First-principles data

TlH4Cl (C2/m)
functional: r2SCAN+rVV10 shifted to the HSE06 gap
refractive index at 589 nm nearly normal to the bc plane: 1.71
n (E ∥ b, λ = 589 nm): 1.95
589 nm refractive index for polarization 8° off the c-axis: 1.99

AsP (P2/m), sheet, 2 layers
functional: PBEsol+D3(BJ)
surface IP: 5.2 eV

TlAlV2O8 (thallium aluminum vanadium oxide) (C2/m)
functional: DFT-r2SCAN
single-crystal elastic constant C11: 122 GPa
single-crystal elastic constant C12: 74.6 GPa
single-crystal elastic constant C13: 51.6 GPa
single-crystal elastic constant C22: 236 GPa
single-crystal elastic constant C23: 71.5 GPa
single-crystal elastic constant C33: 150 GPa

ZrVSnS6 (P3m1)
functional: r2SCAN0
theoretical bandgap energy: 1.4 eV

Rb4CuHg3F12 (rubidium copper mercury fluoride) (I4/mmm)
functional: r2SCAN+U
Rb 4p electron count per atom (filled states): 6.0
barycentre of the filled part of the Rb 4p band referenced to the valence band edge E_v: -9.23 eV
Cu 3d electron count per atom (filled states): 9.1
barycentre of the filled part of the Cu 3d band referenced to the valence band edge E_v: -3.18 eV
Hg 5d electron count per atom (filled states): 9.9
barycentre of the filled part of the Hg 5d band referenced to the valence band edge E_v: -4.84 eV

Sc4RuCu3 (P4/mmm)
functional: DFT-r2SCAN
average QTAIM atomic volume of Sc: 11.2 Å3
average QTAIM atomic volume of Ru: 24.0 Å3
average QTAIM atomic volume of Cu: 21.9 Å3

YNb3S6 (yttrium niobium sulfide) (P63/mcm)
functional: DFT-r2SCAN
strongest IR peak position: 181 cm-1
infrared intensity I_IR of the strongest IR-active phonon: 334 km/mol
combined IR intensity of all vibrational modes: 1395 km/mol
highest LO frequency of the IR-active modes: 427 cm-1

NiAgAu (P4/nmm)
functional: DFT-r2SCAN
imaginary part of the interband dielectric function at 3 eV: 7.7
imaginary part of the interband dielectric function at 5 eV: 5.1

Ac3FeO6 (actinium iron oxide) (Cmc21)
functional: r2SCAN+U
Fe spin moment magnitude (with SOC): 3.75 Bohr magnetons
net spin moment with SOC: 5.00 μB per formula unit

CaRh (Cmcm)
functional: DFT-r2SCAN
net magnetic moment μ: 0.0 μB per atom

Pb(IO3)2 (Pbcn)
functional: r2SCAN+rVV10
electron DOS effective mass: 0.62 m_e
effective DOS N_c (T = 300 K): 1.2e+19 per cm³
energy separation to the next conduction band: 0.03 eV
m_h*: 2.5 m_e
m_dh*: 4.9 m_e
N_V (300 K): 2.7e+20 per cm³

LiY4BiS8 (lithium yttrium bismuth sulfide) (R3m)
functional: r2SCAN+rVV10
first-neighbor distance r(Li–S): 2.52 Å
first-neighbor distance r(Y–S): 2.60 Å
first-neighbor distance r(Bi–S): 2.71 Å